{"compound": "cubic Ca12Au6Al", "space_group": "Im-3", "method": "r²SCAN", "field gradient Vzz (Ca) [×10²¹ V/m²]": 1.57, "field gradient's asymmetry (Ca)": 0.83, "quadrupole coupling size (Ca) [MHz]": 1.55, "highest NQR line (Ca) [MHz]": 0.307, "field gradient Vzz (Al) [×10²¹ V/m²]": 0.00}
{"compound": "monoclinic C6H10BaNiO11", "space_group": "Cc", "method": "r²SCAN+U+rVV10", "field gradient Vzz (Ba) [×10²¹ V/m²]": -4.59, "field gradient's asymmetry (Ba)": 0.77, "quadrupole coupling size (Ba) [MHz]": 26.2, "highest NQR line (Ba) [MHz]": 14.3, "field gradient Vzz (Ni) [×10²¹ V/m²]": -1.44, "field gradient's asymmetry (Ni)": 0.76}